Computed values

[r²SCAN] orthorhombic lanthanum lutetium oxide (remark: without LO-TO splitting): ω_max(Γ) = 623 1/cm
[SevenNet-0 (machine-learned potential)] YZn2SbO6 (R3) (remark: without LO-TO splitting): ω_max(Γ) = 661 1/cm
[PET-OMAD-S (machine-learned potential)] SrMgNH (R3m) (remark: without LO-TO splitting): ω_max(Γ) = 787 1/cm
[r²SCAN] Ga3AlP2As2 (R3m), under biaxial strain of +3% in the (11-20) plane, other dimensions fixed (remark: without LO-TO splitting): ω_max(Γ) = 404 1/cm
[rVV10] C29H23OP (Cc), at 1 GPa (remark: without LO-TO splitting): ω_max(Γ) = 3156 1/cm
[HSE06] WAlO4 (C2/m), +1% equibiaxial strain in (001) (remark: without LO-TO splitting): ω_max(Γ) = 899 1/cm
[PBEsol] K2NaInF6 (I4/m) (remark: without LO-TO splitting): ω_max(Γ) = 494 1/cm
[SevenNet-l3i5 (machine-learned potential)] CdGaNO (Pca21) (remark: without LO-TO splitting): ω_max(Γ) = 630 1/cm
[PET-OMat-S (machine-learned potential)] KNaMgTe2 (I-4m2) (remark: without LO-TO splitting): ω_max(Γ) = 239 1/cm
[PET-MAD-S 1.6 (machine-learned potential)] Fr2HfCl6 (P-3m1) (remark: without LO-TO splitting): ω_max(Γ) = 312 1/cm
[r²SCAN] Zn4Si10O23F2 (P1) (remark: without LO-TO splitting): ω_max(Γ) = 1239 1/cm
[PBEsol] CaAlGeH (P3m1) (remark: without LO-TO splitting): ω_max(Γ) = 1231 1/cm